KB4F13 (space group #1) by r2SCAN meta-GGA -> total spin moment 0.00 μB/formula unit
βII-FeLi2SiO4 by r²SCAN+U -> magnetic moment 0.00 μB per formula unit
Mn7Mg8Li31N28 (space group #1) by r²SCANh (remark: the magnetic order is undecided) -> magnetic moment 12.00 μB/formula unit
Rb3ErP2O8 (space group #164) by r2SCAN meta-GGA (remark: 4f moments left out) -> net magnetic moment 0.00 μB per formula unit
NiLuP (space group #216) by r2SCAN meta-GGA -> net magnetic moment per formula unit 0.00 μB
FeGdSi (space group #129) by DFT (PBEsol) -> total magnetic moment 7.35 μB/formula unit
Mg2B (space group #164) by r2SCAN meta-GGA -> magnetic moment per formula unit 0.00 μB
Rb2CrBr4 (space group P4/mmm) by r²SCAN+U -> net magnetic moment 0.00 μB per formula unit